We ran r2SCAN+rVV10 on InSbO3 (R-3) and found that its unit-cell volume (hexagonal axes) is 498.9 Å³ and its number of formula units Z is 6.

When alpha-Sr2CrO4 (I4/mmm) is calculated with PET-OMat-S (machine-learned potential), the cell volume V is 188.3 Å³, the number of atoms in the cell is 14 and the volume per atom is 13.45 Å³.

When NaBaRhH4 (P4/nmm) is calculated with r2SCAN meta-GGA, the unit cell volume (14 atoms) is 216.4 Å³.

We ran r2SCAN+rVV10 on H6Si2O (P212121) and found that its volume of the unit cell (36 atoms) is 423.0 Å³.